Crystal	Symmetry	Method	Result
ScTiIn₂ intermetallic	P4/mmm, #123	r2SCAN	volume scaling exponent of the magnetic moment 0.58; bulk modulus under hydrostatic loading 81.7 GPa
SrGaF₆ (strontium gallium fluoride)	R3̄m, #166	r2SCAN	volume scaling exponent of the magnetic moment 0.05; bulk modulus under hydrostatic loading 71.8 GPa
Y₂CrIr₃ intermetallic	R3̄m, #166	r2SCAN	volume scaling exponent of the magnetic moment 1.49; bulk modulus under hydrostatic loading 173 GPa
Ti₄SnSb (titanium tin antimonide)	I4mm, #107	r2SCAN	volume scaling exponent of the magnetic moment 3.06; bulk modulus under hydrostatic loading 109 GPa
La5Co2Te	I4/mcm	r2SCAN	volume scaling exponent of the magnetic moment 4.30; bulk modulus under hydrostatic loading 42.7 GPa
Mg₂CoRuGe₂ (magnesium cobalt ruthenium germanide)	Ibam, #72	r2SCAN	volume scaling exponent of the magnetic moment 5.62; bulk modulus under hydrostatic loading 99.4 GPa
Cr₂CoRu intermetallic	Immm, #71	r2SCAN	volume scaling exponent of the magnetic moment 1.43; bulk modulus under hydrostatic loading 162 GPa
BaSr₁₇ intermetallic	C2/m, #12	r2SCAN	volume scaling exponent of the magnetic moment 0.01
La4CuMn3O12	P-1	r2SCAN+U	volume scaling exponent of the magnetic moment 0.44; bulk modulus under hydrostatic loading 163 GPa
Sc4CoZn	F-43m	r2SCAN	volume scaling exponent of the magnetic moment 10.5; bulk modulus under hydrostatic loading 75.6 GPa
Ti₃CuGa₃ intermetallic	C2/m, #12	r2SCAN	volume scaling exponent of the magnetic moment 6.80; bulk modulus under hydrostatic loading 124 GPa
BiCSbY₄	Cmcm, #63	r2SCAN+rVV10	volume scaling exponent of the magnetic moment -2.26; bulk modulus under hydrostatic loading 70.6 GPa
La₈FeAg₂ intermetallic	C2/m, #12	r2SCAN	volume scaling exponent of the magnetic moment 2.18
HfNiRuGa intermetallic	F4̄3m, #216	r2SCAN	volume scaling exponent of the magnetic moment 8.12; bulk modulus under hydrostatic loading 187 GPa
CuNb₄Se₆Te₂	C2/m, #12	r2SCAN+rVV10	volume scaling exponent of the magnetic moment 6.17; bulk modulus under hydrostatic loading 40.5 GPa
Ca₃Ni₂Pt₇ intermetallic	R3̄m, #166	r2SCAN	volume scaling exponent of the magnetic moment 3.47; bulk modulus under hydrostatic loading 153 GPa